At the HSE level, BaSrPdSi [R3m] shows a V/N of 35.9 Å^3/atom. At the PET-OMat-S (machine-learned potential) level, HfZr6In [Cmmm] (ordered, space group Cmmm) shows a V/N of 22.9 Å^3/atom. At the PET-OMat-S (machine-learned potential) level, Ru2CuPtO8 [Immm] (-1.5% (100) biaxial strain) shows a V/N of 10.5 Å^3/atom. According to r²SCAN, Ir2AlB2 [I4/mmm] has a V/N of 11.3 Å^3/atom.